First-principles data

Formula & Space group & Method & net magnetization [Bohr magnetons per atom] \\
\hline
zirconium chloride & P2/c & r2SCAN+D4 & 0.00 \\
WTa$_2$N$_2$ & I4/mmm & r²SCAN & 0.00 \\
Mg$_4$P$_2$Te & R$\bar{3}$m & HSE & 0.00 \\
SrNi2Ga3 & P6/mmm & r²SCAN & 0.00 \\